Calculated properties

crystal; space group; system; functional; remark; Seebeck coefficient at room temperature and a carrier concentration of 1e+18 cm⁻³ [uV/K]; Seebeck coefficient at room temperature and a carrier concentration of 1e+19 cm⁻³ [uV/K]; Seebeck coefficient at room temperature and a carrier concentration of 1e+20 cm⁻³ [uV/K]; Seebeck coefficient at room temperature and a carrier concentration of 1e+21 cm⁻³ [uV/K]
CaSr₂BaSb₂O; I4mm; holes; r2SCAN with spin–orbit coupling; The undoped crystal's own electrons and holes change the coefficient by 10 μV/K or more up to 10¹⁸ per cm³ at 900 K, and the second set's often at heavier doping and lower temperature too. Those values hang on the gap, and on giving electrons and holes the same relaxation time. r2SCAN usually makes a gap too narrow. HSE06 gives these bands a gap of 1.27 eV; 427; 235; 76; 25